{"compound": "Cd2Li4SiGeO8", "space_group": "Pm, No. 6", "method": "DFT (PBEsol)", "volume of the unit cell (16 atoms) [Å³]": 180.7, "volume per atom [Å³]": 11.29}
{"compound": "AgCuK4Sb2", "space_group": "C2/m, No. 12", "method": "SevenNet-l3i5 (machine-learned potential)", "volume of the unit cell [Å³]": 546.9, "number of atoms in the cell": 16, "volume per atom [Å³]": 34.18}
{"compound": "Sn3Bi2P6", "space_group": "R3m, No. 160", "method": "DFT (PBEsol)", "volume of the unit cell (hexagonal axes) [Å³]": 720.7, "number of atoms in the cell": 33, "volume per atom [Å³]": 21.84}
{"compound": "PtPd5GeSi2", "space_group": "Amm2, No. 38", "method": "PET-OMat-S (machine-learned potential)", "volume of the unit cell [Å³]": 269.2, "number of atoms in the cell": 18}
{"compound": "Pd2Dy5Sb", "space_group": "I4/mcm, No. 140", "method": "r2SCAN meta-GGA", "volume of the unit cell (32 atoms) [Å³]": 810.2}
{"compound": "TiZr2HfN2", "space_group": "Pm, No. 6", "method": "optB88-vdW", "volume of the unit cell [Å³]": 90.02, "number of formula units Z": 1}
{"compound": "Ni3B", "space_group": "Pnma", "method": "rVV10", "volume of the unit cell [Å³]": 153.4, "number of atoms in the cell": 16}
{"compound": "LuNbO4", "space_group": "P-4m2", "method": "r2SCAN meta-GGA", "volume of the unit cell [Å³]": 67.29, "number of formula units Z": 1}
{"compound": "AuMgP", "space_group": "P4/nmm, No. 129", "method": "r2SCAN meta-GGA", "volume of the unit cell (Z = 2) [Å³]": 106.9}
{"compound": "PbSi3CGe3", "space_group": "Pmm2, No. 25", "method": "GFN1-xTB (tight binding)", "volume of the unit cell [Å³]": 171.1, "number of atoms in the cell": 8}
{"compound": "Cr8NbTaHf2", "space_group": "P-4m2, No. 115", "method": "AM05", "volume of the unit cell [Å³]": 165.1, "number of atoms in the cell": 12}
{"compound": "NiCaN", "space_group": "P42/mmc, No. 131", "method": "r2SCAN meta-GGA", "volume of the unit cell (6 atoms) [Å³]": 87.42, "volume per atom [Å³]": 14.57}